{"compound": "K2Cu2VTe4", "space_group": "C222", "method": "r²SCAN+rVV10", "modulus of the V atomic spin moment with SO coupling [μ_B]": 1.44, "total spin moment (SOC included) [μB per formula unit]": 1.02}
{"compound": "RuMo2Se4", "space_group": "P-1", "method": "HSE06+SOC", "relaxation-time-normalized electrical conductivity of the undoped crystal at 600 K [×10¹⁸ per Ω m s]": 0.0011, "relaxation-time-normalized electrical conductivity of the undoped crystal at 900 K [×10¹⁸ per Ω m s]": 0.033}
{"compound": "Ni5RuAl6", "space_group": "Cmmm", "method": "DFT (r2SCAN)", "reflectivity at 450 nm [%]": 40, "reflectivity at 550 nm [%]": 44, "reflectivity at 633 nm [%]": 45, "reflectivity at 650 nm [%]": 46}
{"compound": "Hf3Zr4Co2", "space_group": "C2/m", "method": "DFT (r2SCAN)", "maximum ρλ over the transport axes [×10⁻¹⁶ Ω m²]": 32.8}
{"compound": "ZnAlAsS", "space_group": "R3m", "system": "S vacancy", "method": "r²SCAN with HSE06 band edges", "remark": "further charges may be stable", "PL FWHM (300 K, electron capture, initial charge +2) [eV]": 0.45}
{"compound": "TlGeVI6", "space_group": "P312", "method": "r²SCAN+U+rVV10", "antiferromagnetic transition temperature [K]": 181, "mean-field critical temperature [K]": 367, "paramagnetic Curie–Weiss temperature [K]": 367, "magnon energy bandwidth [meV]": 142}
{"compound": "ScHfNi2Sn2", "space_group": "P3m1", "method": "DFT (r2SCAN)", "L*": 75, "color coordinate a*": 3, "colour coordinate b*": 4, "C*": 5}
{"compound": "TiWMo2Si8", "space_group": "Pmmm", "method": "r²SCAN+SOC", "V/N [Å3/atom]": 14}
{"compound": "HfCu6Si2", "space_group": "P4/mmm", "method": "DFT (r2SCAN)", "ωp [eV]": 5.25, "√⟨v_F²⟩ [×10⁵ m/s]": 6.25, "ρλ [×10⁻¹⁶ Ω m²]": 12.0, "minimum unscreened plasma frequency [eV]": 5.00, "Drude plasma energy (maximum over directions) [eV]": 5.72, "resistivity × MFP along the best axis [×10⁻¹⁶ Ω m²]": 10.7}
{"compound": "CoSi2(111) (Fm-3m)/CaMg2As2(0001) (P-3m1) contact", "method": "r²SCAN+rVV10 with HSE06 band edges", "remark": "this method failed a lab check: a barrier's change between two metals on one substrate", "n-type SBH [eV]": 0.54, "p-type SBH [eV]": 1.30}
{"compound": "SrAgCu", "space_group": "I-4m2", "method": "DFT (r2SCAN)", "lattice parameter a [Å]": 4.321, "unit-cell edge length c [Å]": 15.84, "crystal density [g/cm^3]": 5.817, "average nearest-neighbor distance ⟨dNN⟩ [Å]": 2.756, "closest atom–atom distance [Å]": 2.384}
{"compound": "alpha-BiBr", "space_group": "C2/m", "method": "r²SCAN+rVV10", "ΔE_hull [meV per atom]": 13, "atomization energy per atom [eV per atom]": 2.54, "crystal density [g/cm^3]": 6.92, "heat of formation with spin-orbit effects included [eV per atom]": -0.496}
{"compound": "In0.0625Al0.875Ga0.0625As/In0.3125Ga0.6875As0.125P0.8125Sb0.0625 heterojunction on GaAs(110)", "method": "HSE06+SOC", "Ec(second layer) - Ec(first layer) [eV]": -0.049, "Ev(first layer) - Ev(second layer) [eV]": -0.234, "calculated energy gap of the first layer [eV]": 1.888, "calculated energy gap of the second layer [eV]": 1.606}
{"compound": "Ba4GaSb4", "space_group": "P42/nmc", "method": "r²SCAN+rVV10", "imaginary dielectric function ε2 (interband only) at 3 eV": 6.9, "imaginary dielectric function ε2 (interband only) at 5 eV": 8.8}
{"compound": "amorphous Al78Ta14Zr8 oxide", "method": "r²SCAN+rVV10", "remark": "a learned potential made the glass", "site-averaged Al Born charge [e]": 2.90, "site-averaged O Born charge [e]": -2.02, "site-averaged Ta Born charge [e]": 5.29, "site-averaged Zr Born charge [e]": 4.74}
{"compound": "PdCoO2(0001) (R-3m)/In4Sn3O12(001) (P-1) contact", "method": "r²SCAN+rVV10 with HSE06 band edges", "remark": "this method failed a lab check: a barrier's change between two metals on one substrate", "n-type SBH [eV]": -0.0808, "p-type SBH [eV]": 2.86}
{"compound": "MnFe2Pt2Pd5", "space_group": "P4mm", "system": "on the lattice of MnFe2Pt2Ni5", "method": "vdW-DF2", "magnetic moment per atom [μB/atom]": 1.0}
{"compound": "2H-MoS2", "space_group": "P63/mmc", "system": "interstitial Ar, defect formation energy minimized over growth conditions", "method": "r²SCAN+rVV10 with HSE06 band edges", "defect formation energy at the valence band maximum (q = 0) [eV]": 3.88}
{"compound": "YScH2Br4", "space_group": "P-6m2", "method": "r²SCAN+rVV10", "V/N [Å3/atom]": 21}
{"compound": "NaVTcS3", "space_group": "P-1", "method": "DFT (r2SCAN)", "magnetic moment per atom [μB/atom]": 0.0}
{"compound": "CsCr3Se3", "space_group": "P63/m", "method": "DFT (r2SCAN)", "density of states effective mass for electrons [m0]": 3.3, "300 K effective density of conduction-band states NC [cm⁻³]": 1.5e+20, "energy distance to the next-lowest conduction band with the same spin orientation [eV]": 0.02, "effective mass (holes) [m0]": 6.9, "density-of-states mass md* for holes [m0]": 9.5, "effective valence band density of states (300 K) [cm⁻³]": 7.3e+20}
{"compound": "SrSe2", "space_group": "I4/mcm", "method": "r²SCAN+rVV10", "lattice vibrational free energy at 50 K [meV per atom]": 22, "lattice vibrational free energy at 100 K [meV per atom]": 17, "lattice vibrational free energy at 200 K [meV per atom]": -8, "lattice vibrational free energy at 298 K [meV per atom]": -45, "lattice vibrational free energy at 600 K [meV per atom]": -201, "lattice vibrational free energy at 1000 K [meV per atom]": -468}
{"compound": "Pm(0001) (P63/mmc)/SnS2(0001) (P-3m1) stack", "method": "r²SCAN+rVV10", "shortest distance across the interface [Å]": 2.64, "interface dipole [eV]": -2.65}
{"compound": "HfZrO4", "space_group": "Pc", "system": "Ti incorporated on the Hf sublattice, chemically ordered alloy", "method": "hybrid DFT (HSE06)", "remark": "the host may rearrange around Ti_Hf(+2)", "transition level ε(1+/2+) measured from the VBM [eV]": 0.42, "transition level ε(1+/2+) measured down from the CBM [eV]": 5.16}
{"compound": "SrAs(10-10) (P-62m)/As2Se3(010) (P21/c) heterojunction", "method": "r²SCAN+rVV10 with HSE06 band edges", "Ev(film) - Ev(substrate) [eV]": 0.635, "Ec(film) - Ec(substrate) [eV]": -0.758}
{"compound": "PdIn", "space_group": "Cmcm", "method": "DFT (r2SCAN)", "mean Bader charge on palladium atoms [e]": -0.61, "mean Bader charge on indium atoms [e]": 0.61}
{"compound": "Sr3P3N7", "space_group": "P2/c", "system": "holes", "method": "r²SCAN+SOC", "900 K Seebeck coefficient when doped to 1e+18 carriers per cubic centimeter [μV K⁻¹]": 756, "900 K Seebeck coefficient when doped to 1e+19 carriers per cubic centimeter [μV K⁻¹]": 558, "900 K Seebeck coefficient when doped to 1e+20 carriers per cubic centimeter [μV K⁻¹]": 359, "900 K Seebeck coefficient when doped to 1e+21 carriers per cubic centimeter [μV K⁻¹]": 162}
{"compound": "Ta3B2(100) (P4/mbm)/TaB2(10-12) (P6/mmm) stack", "method": "r²SCAN+rVV10", "interfacial work of separation [J m⁻²]": 5.44, "shortest distance across the interface [Å]": 1.76, "Φ(film) − Φ(substrate) [eV]": -0.743}
{"compound": "Ba2CeBiO6", "space_group": "R-3", "method": "DFT (r2SCAN)", "shortest Bi–O distance [Å]": 2.23, "shortest Ce–O distance [Å]": 2.23, "shortest Ba–O distance [Å]": 2.72}
{"compound": "anatase HfO2", "space_group": "I41/amd", "method": "DFT (r2SCAN)", "crystal density [g/cm^3]": 8.32, "atomization energy per atom [eV per atom]": 7.78, "observed": "HfO2 (monoclinic, P21/c): cohesive energy 7.81 eV per atom (atomization enthalpy at 298 K, thermochemical cycle); HfO2 (tetragonal, P42/nmc): density 10.01 g/cm³ (high-temperature phase)"}
{"compound": "GdMn12", "space_group": "Imm2", "method": "DFT (r2SCAN)", "L*": 74, "color coordinate a*": 2, "colour coordinate b*": 0.00, "C*": 2}
{"compound": "FeSi-type PdGa", "system": "holes", "method": "HSE06+SOC", "300 K Seebeck coefficient when doped to 1e+18 carriers per cubic centimeter [μV K⁻¹]": 8, "300 K Seebeck coefficient when doped to 1e+19 carriers per cubic centimeter [μV K⁻¹]": 8, "300 K Seebeck coefficient when doped to 1e+20 carriers per cubic centimeter [μV K⁻¹]": 9, "300 K Seebeck coefficient when doped to 1e+21 carriers per cubic centimeter [μV K⁻¹]": 9}